Computed values

At the r2SCAN level, La2TiTaO3N3 in Pc shows a magnetic moment of 0.00 μB/formula unit.

At the PBEsol level, Fe1 Pt1 Re1 in #156 (remark: not the ground state) shows a magnetic moment of 1.29 μB/formula unit.

According to PBE+rVV10L, Mn3 O6 Ti1 in #146 (remark: other calculations of this phase find no net moment) has a magnetic moment of 3.00 μB/formula unit.

According to LDA, Sn1 U1 in #141 (remark: another spin order may be lower) has a magnetic moment of 2.20 μB/formula unit.

At the r2SCAN level, O6 Sn1 Sr2 Zr1 in #14 shows a magnetic moment of 0.00 μB/formula unit.

According to HSE06+D3, Ag2 Ge1 S1 Te2 in #36 has a magnetic moment of 0.00 μB/formula unit.

According to r²SCAN+rVV10, lithium stannate in #12 has a magnetic moment of 0.00 μB/formula unit.

At the r2SCAN level, Ca1 Cl3 Li1 in #161 shows a magnetic moment of 0.00 μB/formula unit.

According to r2SCAN, Sc4FeAl3 in Im-3m has a magnetic moment of 0.55 μB/formula unit.

According to r²SCAN+rVV10, B3 F1 H4 Mg4 O6 in #15 has a magnetic moment of 0.00 μB/formula unit.

According to r²SCAN+U, Cr1 Fe1 O7 V1 in #173 has a magnetic moment of 0.00 μB/formula unit.

At the r²SCAN+U level, Ca4 Mn1 Ni4 O28 P7 in #1 (remark: the magnetic order is undecided) shows a magnetic moment of 2.00 μB/formula unit.

At the r²SCAN+U level, F6 Fe1 Mn1 in #14 shows a magnetic moment of 0.00 μB/formula unit.

According to PBEsol, BaPt in P63/mmc has a magnetic moment of 0.00 μB/formula unit.

According to r2SCAN, Cu2 Fe2 O3 in #141 has a magnetic moment of 0.00 μB/formula unit.

According to PBE+D3, MgZn2-type ScOs<sub>2</sub> has a magnetic moment of 0.00 μB/formula unit.